Calculated properties

Calculations on vacancy-ordered double perovskite cesium tellurium iodide with PBEsol yield a bulk modulus B of 12 GPa.

With r2SCAN, we obtain for the Ta-Nb-Au compound Ta4Nb3Au [No. 47] a bulk modulus B of 197 GPa.

Calculations on BiCY3 [No. 65] with r²SCAN+rVV10 yield a bulk modulus B of 73 GPa.

Calculations on Zr2MoN2 [P4/nmm] with r2SCAN yield a bulk modulus B of 260 GPa.

Calculations on wolframite-type gallium tantalate with PBEsol yield a bulk modulus B of 212 GPa.

Calculations on InSScSe [No. 160] with r2SCAN yield a bulk modulus B of 31 GPa.

With r²SCAN+U, we obtain for chromium vanadium oxide (CrV3O8) [No. 8] a bulk modulus B of 173 GPa.

Calculations on silver aluminum gallium sulfide (Ag3AlGa2S6) [No. 157] with PBEsol yield a bulk modulus B of 84 GPa.

With PET-OMAD-S (machine-learned potential), we obtain for the In-Sn compound In8Sn3 [No. 12] a bulk modulus B of 43 GPa.

Calculations on rubidium molybdenum oxide (RbMo2O4) [No. 2] with r2SCAN yield a bulk modulus B of 97 GPa.

Calculations on the Ca-Al compound CaAl3 [No. 166] with r2SCAN yield a bulk modulus B of 64 GPa.

Calculations on hafnium iron silicide (Hf4Fe7Si6) [No. 229] with r2SCAN yield a bulk modulus B of 169 GPa.

Calculations on the Ti-Au-Zn compound Ti2AuZn [No. 123] with r2SCAN yield a bulk modulus B of 134 GPa.

With r2SCAN, we obtain for Ti2TaFe3 [P4/mmm] a bulk modulus B of 164 GPa.

Calculations on strontium gallium vanadium oxide (Sr3Ga2V3O12) [No. 230] with r2SCAN yield a bulk modulus B of 136 GPa.

Calculations on Sr3Au2Al4 [C2/m] with r2SCAN yield a bulk modulus B of 50 GPa.

With r2SCAN, we obtain for the Sc-Co-Zn compound Sc2CoZn3 [No. 166] a bulk modulus B of 100 GPa.

With r2SCAN, we obtain for strontium gallium germanide (SrGaGe2) [No. 63] a bulk modulus B of 51 GPa.

With r²SCAN+U, we obtain for strontium hafnium vanadium oxide (Sr3HfV2O9) [No. 5] a bulk modulus B of 167 GPa.

Calculations on the Sm-Co-Ga compound Sm3Co3Ga [No. 63] with r2SCAN yield a bulk modulus B of 74 GPa.

With r2SCAN, we obtain for Ca3Hf3WN8 [R-3m] a bulk modulus B of 172 GPa.

With r2SCAN, we obtain for NaTa2C3 [P-3m1] a bulk modulus B of 151 GPa.

With r2SCAN, we obtain for potassium niobium oxide (KNb5O8) [No. 83] a bulk modulus B of 183 GPa.

Calculations on C3H7N3O5 [C2/c] with r²SCAN+rVV10 yield a bulk modulus B of 26 GPa.

With r2SCAN, we obtain for the Ni-Al compound Ni5Al3 [No. 65] a bulk modulus B of 188 GPa.

With r²SCAN+rVV10, we obtain for half-Heusler AuBiCa a bulk modulus B of 61 GPa.

Calculations on magnesium scandium oxide (MgSc2O4) [No. 227] with r2SCAN yield a bulk modulus B of 156 GPa.

Calculations on C4N5Rb [No. 14] with r2SCAN yield a bulk modulus B of 13 GPa.

With HSE06+D3, we obtain for rock-salt ytterbium monoselenide [No. 225] a bulk modulus B of 56 GPa. In experiments on it, the bulk modulus is 61 GPa.

Calculations on HgZn4S3Te2 [R3m] with Stillinger-Weber (force field) yield a bulk modulus B of 89 GPa.

With r2SCAN, we obtain for hafnium tantalum carbide (HfTaC2) [No. 123] a bulk modulus B of 293 GPa.

Calculations on calcium nickel phosphide (Ca2NiP) [No. 38] with SevenNet-0 (machine-learned potential) yield a bulk modulus B of 53 GPa.